{"compound": "β-Sr2GeN2", "method": "r2SCAN meta-GGA", "permittivity at 633 nm (ε1)": 6.7, "permittivity at 633 nm (ε2)": 1.9}
{"compound": "Pd5CuAl4", "space_group": "#123", "method": "r2SCAN meta-GGA", "permittivity at 633 nm (ε1)": -11, "permittivity at 633 nm (ε2)": 7.5}
{"compound": "La3SnO6", "space_group": "#36", "method": "r2SCAN meta-GGA", "permittivity at 633 nm (ε1)": 3.0, "permittivity at 633 nm (ε2)": 1.1}
{"compound": "MgCu6In", "space_group": "#38", "method": "r2SCAN meta-GGA", "permittivity at 633 nm (ε1)": -17, "permittivity at 633 nm (ε2)": 5.5}